Computed values

The (11-20) surface of PtNi2Si4 (R-3m) (3.7 Å film) was studied in r2SCAN meta-GGA, where its work function Φ equals 5.1 eV. Ir(111) on KBr(001) (rock salt structure) was studied in r2SCAN+rVV10, where its interface spacing equals 2.82 Å.